First-principles data

RbNaIrCl6 in P312, #149 by r2SCAN+rVV10 → calculated smallest direct band-gap energy E_g,dir 0.27 eV
BaRu2B2 in I4/mmm, #139 by r²SCAN → Ba 5d partial density of states at the Fermi level per eV per Ba atom 0.40, Ru 4d partial density of states at the Fermi level per eV per Ru atom 0.75, B 2p partial density of states at the Fermi level per eV per B atom 0.13
Rb3Li2VF8 in P-3m1, #164 by HSE06 → maximum absolute local magnetic moment on V (atomic-sphere integration) 1.55 μB
AgCd2InSe4 in Cm by HSEsol → calculated minimum vertical band gap 0.611 eV
Ba2LaMoO6 in C2/m by HSE06 → maximum absolute local magnetic moment on Mo (atomic-sphere integration) 0.50 μB
CaMgF4 in C2/c, #15 by r²SCAN → electron polaron coupling constant α 4.06, electron polaron binding energy 243 meV, electron polaron mass 1.5 m0, Fröhlich polaron coupling constant for holes 15.5, mean polar LO phonon energy 56 meV
Li3Mg2IrO6 in C2/m, #12 by r²SCAN → absolute value of the spin moment μ_S at the Ir site (SOC included) 0.75 μB, absolute value of the spin moment μ_S at the O site (SOC included) 0.10 μB
Sr4PSbICl in P-1, P-1 order by CAM-B3LYP → calculated bandgap 4.99 eV